Calculated properties

Task: estimate the r2SCAN + SOC result for Hf₂Co₃Ga in P6₃/mmc, no. 194.
Answer: μ_orb of Co (spins ∥ c) 0.064 μB, μ_orb of Hf (spins ∥ a) -0.007 μB and μ_orb of Co (spins ∥ a) 0.095 μB

Task: estimate the HSE06 result for BaC₂ (barium carbide) in C2/m, no. 12 (in the unit cell of CaC₂) (remark: doubtful: a control may not isolate what it is meant to, or may not be quite as described).
Answer: frequency of the lowest Γ-point optical mode (negative values denote imaginary frequencies) 34.47 cm-1

Q: What does r2SCAN give for MnPt₅Zn₆ in Cmmm, no. 65?
A: The second-order elastic constant C11 is 249 GPa, the second-order elastic constant C12 is 136 GPa, the second-order elastic constant C13 is 151 GPa, the second-order elastic constant C22 is 244 GPa, the second-order elastic constant C23 is 143 GPa and the second-order elastic constant C33 is 211 GPa.

Q: What does r2SCAN give for ScHf₂In₃ in P4/mmm, no. 123?
A: The main component Vzz of the EFG tensor at Sc is 1.11 ×10²¹ V/m², the EFG asymmetry parameter η at the Sc site is 0.00, the magnitude of the Sc quadrupole coupling constant is 5.89 MHz, the highest NQR transition frequency for Sc is 1.26 MHz, the main component Vzz of the EFG tensor at Hf is 15.3 ×10²¹ V/m² and the EFG asymmetry parameter η at the Hf site is 0.00.

Q: What does r2SCAN give for FeCoP₄ in P2/m, no. 10 (remark: metallic, and in good metals electrons carry most of the heat)?
A: The B/G is 1.18, the longitudinal elastic wave velocity (vl) is 8.44 km/s, the vt is 5.32 km/s, the average sound velocity is 5.86 km/s, the Debye temperature θD is 745 K and the minimum phonon thermal conductivity is 1.9 W/m·K.

Task: estimate the r2SCAN+U result for LiNiPtO₄ in Imma, no. 74.
Answer: E_f -1.23 eV per atom

Q: What does HSE06 + SOC give for p-type conduction in Ca₅Al₂P₆ in Pbam, no. 55?
A: The Seebeck coefficient at 300 K and a carrier concentration of 1e+18 cm⁻³ is 584 uV/K, the Seebeck coefficient at 300 K and a carrier concentration of 1e+19 cm⁻³ is 386 uV/K, the Seebeck coefficient at 300 K and a carrier concentration of 1e+20 cm⁻³ is 190 uV/K and the Seebeck coefficient at 300 K and a carrier concentration of 1e+21 cm⁻³ is 14 uV/K.

Q: What does r2SCAN+rVV10 give for BiSbF₈ in P2₁/m, no. 11?
A: The high-frequency edge of the phonon DOS is 710 cm-1 and the highest LO phonon frequency at Γ is 710 cm-1.